Computed values

ordered Cd0.5Zn0.5O in P-4m2, No. 115, at 300 K; DFT (r2SCAN); lattice contribution to the thermal conductivity parallel to a: 19 W/m-K; lattice thermal conductivity along [010]: 19 W/m-K; c-axis lattice thermal conductivity: 12 W/m-K
NiGeF6 in R-3, No. 148, at 600 K; r2SCAN+U; lattice contribution to the thermal conductivity parallel to a: 3.8 W/m-K; lattice thermal conductivity along [010]: 3.8 W/m-K; c-axis lattice thermal conductivity: 5.1 W/m-K
Sc2CrTeO8 in Cmmm, No. 65, at 300 K; DFT (r2SCAN); lattice contribution to the thermal conductivity parallel to a: 19 W/m-K; lattice thermal conductivity along [010]: 13 W/m-K; c-axis lattice thermal conductivity: 22 W/m-K
CaGe(BO3)2 in R-3, at 600 K; DFT (r2SCAN); lattice contribution to the thermal conductivity parallel to a: 7.6 W/m-K; lattice thermal conductivity along [010]: 7.6 W/m-K; c-axis lattice thermal conductivity: 4.1 W/m-K
NiPd3S4 in P42/m, at 600 K; DFT (r2SCAN); lattice contribution to the thermal conductivity parallel to a: 10 W/m-K; lattice thermal conductivity along [010]: 10 W/m-K; c-axis lattice thermal conductivity: 8.0 W/m-K
La2CuInS5 in Pnma, No. 62, at 300 K; DFT (r2SCAN); κ_lat: 1.3 W/m-K; lattice thermal conductivity κ_pure of isotopically pure material: 1.3 W/m-K; phonon thermal conductivity for a grain size of 100 nm: 1.0 W/m-K; lattice thermal diffusivity: 0.71 mm²/s; constant-volume heat capacity: 1.79 MJ/(m³ K); heat-capacity-weighted anharmonic linewidth (% of frequency): 4.6
GdCuO2 in R-3m, at 600 K; DFT (r2SCAN); κ_lat: 7.3 W/m-K; lattice thermal conductivity κ_pure of isotopically pure material: 7.4 W/m-K; phonon thermal conductivity for a grain size of 100 nm: 4.3 W/m-K; lattice thermal diffusivity: 3.0 mm²/s; constant-volume heat capacity: 2.45 MJ/(m³ K); heat-capacity-weighted anharmonic linewidth (% of frequency): 6.2
Mg2ZnF6 in P-3m1, No. 164, at 300 K; DFT (r2SCAN); lattice contribution to the thermal conductivity parallel to a: 4.3 W/m-K; lattice thermal conductivity along [010]: 4.3 W/m-K; c-axis lattice thermal conductivity: 3.5 W/m-K
orthorhombic SiS2 in Ibam, at 600 K; r2SCAN+rVV10; κ_lat: 5.6 W/m-K; lattice thermal conductivity κ_pure of isotopically pure material: 5.6 W/m-K; phonon thermal conductivity for a grain size of 100 nm: 4.7 W/m-K; lattice thermal diffusivity: 3.5 mm²/s; constant-volume heat capacity: 1.60 MJ/(m³ K); heat-capacity-weighted anharmonic linewidth (% of frequency): 4.8
AgInSnS4 in Imma, at 300 K; DFT (r2SCAN); κ_lat: 2.2 W/m-K; lattice thermal conductivity κ_pure of isotopically pure material: 2.2 W/m-K; phonon thermal conductivity for a grain size of 100 nm: 1.4 W/m-K; lattice thermal diffusivity: 1.3 mm²/s; constant-volume heat capacity: 1.69 MJ/(m³ K); heat-capacity-weighted anharmonic linewidth (% of frequency): 3.0
ordered Hf0.5Zr0.5O2 in Cmmm, No. 65, at 600 K; DFT (r2SCAN); κ_lat: 9.1 W/m-K; lattice thermal conductivity κ_pure of isotopically pure material: 9.1 W/m-K; phonon thermal conductivity for a grain size of 100 nm: 6.7 W/m-K; lattice thermal diffusivity: 3.0 mm²/s; constant-volume heat capacity: 3.03 MJ/(m³ K); heat-capacity-weighted anharmonic linewidth (% of frequency): 4.1
ordered SrTe0.2Se0.8 in I4/m, No. 87, at 300 K; r2SCAN+rVV10; κ_lat: 7.6 W/m-K; lattice thermal conductivity κ_pure of isotopically pure material: 7.8 W/m-K; phonon thermal conductivity for a grain size of 100 nm: 5.0 W/m-K; lattice thermal diffusivity: 6.0 mm²/s; constant-volume heat capacity: 1.27 MJ/(m³ K); heat-capacity-weighted anharmonic linewidth (% of frequency): 0.88
La2ZnO4 in Pnma, No. 62, at 600 K; DFT (r2SCAN); κ_lat: 2.0 W/m-K; lattice thermal conductivity κ_pure of isotopically pure material: 2.0 W/m-K; phonon thermal conductivity for a grain size of 100 nm: 1.6 W/m-K; lattice thermal diffusivity: 0.87 mm²/s; constant-volume heat capacity: 2.29 MJ/(m³ K); heat-capacity-weighted anharmonic linewidth (% of frequency): 7.8
ordered W0.75Mo0.25Se2 in P-6m2, No. 187, at 300 K; r2SCAN+rVV10; κ_lat: 37 W/m-K; lattice thermal conductivity κ_pure of isotopically pure material: 41 W/m-K; phonon thermal conductivity for a grain size of 100 nm: 15 W/m-K; lattice thermal diffusivity: 20 mm²/s; constant-volume heat capacity: 1.85 MJ/(m³ K); heat-capacity-weighted anharmonic linewidth (% of frequency): 0.23
La8O8Te3Se in P4/mmm, No. 123, at 600 K; DFT (r2SCAN); κ_lat: 2.9 W/m-K; lattice thermal conductivity κ_pure of isotopically pure material: 2.9 W/m-K; phonon thermal conductivity for a grain size of 100 nm: 2.6 W/m-K; lattice thermal diffusivity: 1.6 mm²/s; constant-volume heat capacity: 1.82 MJ/(m³ K); heat-capacity-weighted anharmonic linewidth (% of frequency): 4.2
Ba5Ru2O9Br2 in P63/mmc, at 300 K; DFT (r2SCAN); lattice contribution to the thermal conductivity parallel to a: 1.5 W/m-K; lattice thermal conductivity along [010]: 1.5 W/m-K; c-axis lattice thermal conductivity: 0.69 W/m-K
Zn2SnSe4 in I-4, No. 82, at 600 K; r2SCAN+rVV10; κ_lat: 2.9 W/m-K; lattice thermal conductivity κ_pure of isotopically pure material: 3.0 W/m-K; phonon thermal conductivity for a grain size of 100 nm: 2.0 W/m-K; lattice thermal diffusivity: 1.8 mm²/s; constant-volume heat capacity: 1.63 MJ/(m³ K); heat-capacity-weighted anharmonic linewidth (% of frequency): 2.5
ScWN3 in P21/m, No. 11, at 600 K; DFT (r2SCAN); lattice contribution to the thermal conductivity parallel to a: 4.8 W/m-K; lattice thermal conductivity along [010]: 9.0 W/m-K; c-axis lattice thermal conductivity: 3.5 W/m-K
Ca4Se3S in P4/mmm, at 300 K; r2SCAN+rVV10; lattice contribution to the thermal conductivity parallel to a: 14 W/m-K; lattice thermal conductivity along [010]: 14 W/m-K; c-axis lattice thermal conductivity: 10 W/m-K
orthorhombic LaGaO3 in Pnma, at 600 K; DFT (r2SCAN); κ_lat: 2.6 W/m-K; lattice thermal conductivity κ_pure of isotopically pure material: 2.6 W/m-K; phonon thermal conductivity for a grain size of 100 nm: 2.3 W/m-K; lattice thermal diffusivity: 0.80 mm²/s; constant-volume heat capacity: 3.30 MJ/(m³ K); heat-capacity-weighted anharmonic linewidth (% of frequency): 6.8
NiFeO(PO4) in Pnma, No. 62, at 300 K; r2SCAN+U; lattice contribution to the thermal conductivity parallel to a: 4.0 W/m-K; lattice thermal conductivity along [010]: 6.4 W/m-K; c-axis lattice thermal conductivity: 4.3 W/m-K
yttrium orthoborate in R-3c, No. 167, at 600 K; DFT (r2SCAN); κ_lat: 3.3 W/m-K; lattice thermal conductivity κ_pure of isotopically pure material: 3.4 W/m-K; phonon thermal conductivity for a grain size of 100 nm: 2.9 W/m-K; lattice thermal diffusivity: 1.1 mm²/s; constant-volume heat capacity: 2.98 MJ/(m³ K); heat-capacity-weighted anharmonic linewidth (% of frequency): 4.3
Sr2CdAs2 in Cmc21, No. 36, at 600 K; r2SCAN+rVV10; κ_lat: 1.1 W/m-K; lattice thermal conductivity κ_pure of isotopically pure material: 1.1 W/m-K; phonon thermal conductivity for a grain size of 100 nm: 0.87 W/m-K; lattice thermal diffusivity: 0.73 mm²/s; constant-volume heat capacity: 1.44 MJ/(m³ K); heat-capacity-weighted anharmonic linewidth (% of frequency): 4.0
ZnInMoO4 in Imma, No. 74, at 600 K; r2SCAN+U; lattice contribution to the thermal conductivity parallel to a: 10 W/m-K; lattice thermal conductivity along [010]: 8.8 W/m-K; c-axis lattice thermal conductivity: 10 W/m-K
Sr2ZnS3 in Pnma, at 600 K; DFT (r2SCAN); κ_lat: 1.1 W/m-K; lattice thermal conductivity κ_pure of isotopically pure material: 1.1 W/m-K; phonon thermal conductivity for a grain size of 100 nm: 0.97 W/m-K; lattice thermal diffusivity: 0.64 mm²/s; constant-volume heat capacity: 1.72 MJ/(m³ K); heat-capacity-weighted anharmonic linewidth (% of frequency): 4.7
Rb3Sc3ThTe8 in R-3m, No. 166, at 300 K; r2SCAN+rVV10; κ_lat: 1.5 W/m-K; lattice thermal conductivity κ_pure of isotopically pure material: 1.5 W/m-K; phonon thermal conductivity for a grain size of 100 nm: 1.2 W/m-K; lattice thermal diffusivity: 1.3 mm²/s; constant-volume heat capacity: 1.11 MJ/(m³ K); heat-capacity-weighted anharmonic linewidth (% of frequency): 2.1
MgSn2O3 in Pnma, No. 62, at 600 K; DFT (r2SCAN); κ_lat: 2.1 W/m-K; lattice thermal conductivity κ_pure of isotopically pure material: 2.1 W/m-K; phonon thermal conductivity for a grain size of 100 nm: 1.7 W/m-K; lattice thermal diffusivity: 0.82 mm²/s; constant-volume heat capacity: 2.51 MJ/(m³ K); heat-capacity-weighted anharmonic linewidth (% of frequency): 7.1
nickelous bromide in R-3m, No. 166, at 600 K; r2SCAN+U+rVV10; lattice contribution to the thermal conductivity parallel to a: 4.6 W/m-K; lattice thermal conductivity along [010]: 4.6 W/m-K; c-axis lattice thermal conductivity: 0.49 W/m-K
NaGeNbO5 in P21/c, No. 14, at 600 K; DFT (r2SCAN); lattice contribution to the thermal conductivity parallel to a: 1.4 W/m-K; lattice thermal conductivity along [010]: 1.5 W/m-K; c-axis lattice thermal conductivity: 1.5 W/m-K
ScInO3 in R-3, No. 148, at 600 K; DFT (r2SCAN); κ_lat: 5.4 W/m-K; lattice thermal conductivity κ_pure of isotopically pure material: 5.4 W/m-K; phonon thermal conductivity for a grain size of 100 nm: 3.7 W/m-K; lattice thermal diffusivity: 1.7 mm²/s; constant-volume heat capacity: 3.17 MJ/(m³ K); heat-capacity-weighted anharmonic linewidth (% of frequency): 3.9
CuAl3As2Se2 in P-4m2, No. 115, at 600 K; DFT (r2SCAN); lattice contribution to the thermal conductivity parallel to a: 5.4 W/m-K; lattice thermal conductivity along [010]: 5.4 W/m-K; c-axis lattice thermal conductivity: 2.7 W/m-K
Nd4N2Te3 in Pnma, No. 62, at 300 K; r2SCAN+rVV10; lattice contribution to the thermal conductivity parallel to a: 1.0 W/m-K; lattice thermal conductivity along [010]: 1.6 W/m-K; c-axis lattice thermal conductivity: 1.0 W/m-K